Computed values

r2SCAN run on NbO2 (niobium(IV) oxide) (P-1, #2) finished: average QTAIM charge of Nb = 2.44 e, average QTAIM charge of O = -1.22 e
r2SCAN run on Nd2SnS5 (Pbam, #55) (remark: 4f levels left out) finished: band-gap shift per unit pressure = -6.6 meV/GPa, computed band gap volume deformation potential = 0.49 eV, computed direct-gap volume deformation potential a_V = -0.52 eV, bulk modulus B = 73.5 GPa
r2SCAN+SOC run on zinc-blende InAs (F-43m), holes (remark: The undoped crystal's own electrons and holes change the coefficient by 10 μV/K or more up to 10¹⁹ per cm³ at 300 K, up to 10¹⁹ at 600 K and up to 10²⁰ at 900 K, and the second set's often at heavier doping and lower temperature too. Those values, of which some even have their sign reversed, hang on the gap, and on giving electrons and holes the same relaxation time. r2SCAN usually makes a gap too narrow. HSE06 gives these bands a gap of 0.32 eV) finished: (S²σ/τ)_max at room temperature = 8.1 ×10¹⁰ W/(m K² s), (S²σ/τ)_max at T = 600 K = 29 ×10¹⁰ W/(m K² s), (S²σ/τ)_max at T = 900 K = 59 ×10¹⁰ W/(m K² s)
r2SCAN run on BaRh2Ge4S6(0 1 0) surface (Pbca, #61), terminated by half a plane of Ba over S finished: vertical relaxation of surface barium (negative towards the centre of the slab) = -0.60 Å